Simulation summary

Ba2Mg2Pd3Ag12 [R-3m] | r2SCAN-L | volume of the conventional unit cell (hexagonal axes, 57 atoms): 1175 Å³
VSe [P63/mmc] | BLYP (remark: not the ground state) | volume of the conventional unit cell (Z = 2): 81.03 Å³ | volume per atom: 20.26 Å³
ordered Hf<sub>0.5</sub>Ti<sub>0.5</sub>GeSi [F222, No. 22] | PBE | volume of the conventional unit cell: 391.4 Å³ | number of atoms in the cell: 24
Cd3BeSSe3 [P3m1] | PET-MAD-S 1.6 (machine-learned potential) | conventional cell volume (8 atoms): 200.4 Å³
ordered In<sub>0.2</sub>Al<sub>0.8</sub>As<sub>0.2</sub>P<sub>0.2</sub>Sb<sub>0.6</sub> [Cm, No. 8] | r²SCAN | volume of the conventional unit cell: 539.8 Å³ | number of atoms in the cell: 20
ordered PbZr<sub>0.5</sub>Hf<sub>0.5</sub>Se<sub>3</sub> [Cm, No. 8] | PBEsol | unit cell volume (20 atoms): 622.3 Å³
FePtPd<sub>6</sub> [Cmcm, No. 63] | EAM (force field) | conventional cell volume (32 atoms): 457.3 Å³ | volume per atom: 14.29 Å³
platinum disulfide [P-3m1, No. 164] | r2SCAN+rVV10 (remark: doubtful: it relaxed to a cell whose proportions differ from the given one's by over 8%) | unit cell volume (3 atoms): 56.08 Å³
Ga<sub>4</sub>AlSb<sub>5</sub> [I-4m2, No. 119] | MACE-MPA-0+D3(BJ) (machine-learned potential) | unit-cell volume: 574.7 Å³ | number of formula units Z: 2 | volume per atom: 28.74 Å³
Zr<sub>3</sub>TaC<sub>3</sub>Bi<sub>2</sub> [P3m1, No. 156] | r²SCAN | unit cell volume (Z = 1): 162.7 Å³
AuO [P2<sub>1</sub>/c, No. 14] | PBEsol | cell volume: 116.1 Å³ | number of formula units Z: 4
Al<sub>6</sub>P<sub>3</sub>AsSb<sub>2</sub> [Pm, No. 6] | SevenNet-0 (machine-learned potential) | unit-cell volume: 285.1 Å³ | number of atoms in the cell: 12